DFT results

Compound & Symmetry & Case & Functional & Remark & Result \\
\hline
Mg3Sn5O8 & Cmm2 & two-dimensional structure, 1 layer & DFT-LDA & doubtful & surface ionization energy 4.90 eV \\
MgCu2SiSSe3 & Cm & (010) surface, 4.0 Å film & HSE12 & - & surface ionization energy 6.39 eV \\
AgMnPO4 & P-1 & (011) surface, ending in 4 O over Mn, from the bulk band edges & HSE06 hybrid DFT & - & surface ionization energy 7.06 eV \\
perovskite KNiF3 & Pm-3m & (100) surface, ending in NiF2 over KF, from the bulk band edges & r2SCAN+U & - & surface ionization energy 7.36 eV \\
Zn2HfO4 (201) surface & C2/m & terminated by half a plane of O over half a plane of Hf, half a plane of O and Zn, from the bulk band edges & HSE06 hybrid DFT & - & surface ionization energy 6.75 eV \\
KLaS2 (11-20) surface & R-3m & 10.6 Å film & r2SCAN+D3(BJ)-ATM & - & surface ionization energy 4.48 eV \\
Na2PdCl6 & R-3 & two-dimensional structure, 4 layers & rVV10 & - & surface ionization energy 7.80 eV \\
BaSrSnSe4 (110) surface & Ama2 & terminated by Se over Se and Se, from the bulk band edges & r2SCAN+rVV10 & - & surface ionization energy 6.24 eV \\
alpha-KAlH4 (210) surface & - & - & r2SCAN meta-GGA & - & surface ionization energy 6.85 eV \\
Al2GeTe (110) surface & I-42d & - & r2SCAN meta-GGA & - & surface ionization energy 5.04 eV \\
ZnIrF6 & R-3 & (0001) surface, ending in half a plane of Zn over 3 F, from the bulk band edges & HSE06 hybrid DFT & - & surface ionization energy 10.02 eV \\
GaTi2TaO8 (010) surface & Pc & - & r2SCAN meta-GGA & - & surface ionization energy 7.55 eV \\
KInS & Cmcm & (001) surface, 15.0 Å film & DFT (PBEsol) & - & surface ionization energy 3.67 eV \\
HfSnSSe3 & - & neutral Se vacancy (V_Se) (site 3 of 3) in a sheet, 24-atom cell & r2SCAN meta-GGA & doubtful & ionization potential 6.01 eV \\
Al3BC3 (11-20) surface & P63cm & - & r2SCAN meta-GGA & - & surface ionization energy 4.64 eV \\
CsAuTe & - & (001)-oriented film, about 14 Å thick & r2SCAN meta-GGA & - & ionization potential 3.57 eV \\